Crystal, Method, Result
Im-3m Nb(110) on Pnma YAlO3(001), r2SCAN+rVV10, shortest interatomic distance across the interface 2.04 Å; interface dipole (ID) 1.79 eV
P63/mcm Y5Si3(10-10) on Pbam Ca2SnO4(010), r2SCAN+rVV10, shortest interatomic distance across the interface 2.07 Å; interface dipole (ID) -1.05 eV
P63/mmc Cr2AlC (0001)/P63mc AlN (11-20) interface, r2SCAN+rVV10, shortest interatomic distance across the interface 2.01 Å; interface dipole (ID) 0.536 eV
Pn-3m SiC2N4 (111)/Pnma Sr2Ge (010) interface, r2SCAN+rVV10, shortest interatomic distance across the interface 2.29 Å
Pm-3m HoRh (110)/Amm2 BaTiO3 (010) interface, r2SCAN+rVV10, shortest interatomic distance across the interface 2.20 Å; interface dipole (ID) 0.20 eV
P-62m TaN (10-11)/Ia-3 Dy2O3 (110) interface, r2SCAN+rVV10, shortest interatomic distance across the interface 1.94 Å; interface dipole (ID) 2.15 eV
R-3m Pt3Te4(0001) on P4/nmm LaCuOS(001), r2SCAN+rVV10, shortest interatomic distance across the interface 2.46 Å; interface dipole (ID) 0.29 eV
Fm-3m Ag (100)/I4/m Ba2CaWO6 (001) interface, r2SCAN+rVV10, shortest interatomic distance across the interface 2.54 Å; interface dipole (ID) 1.37 eV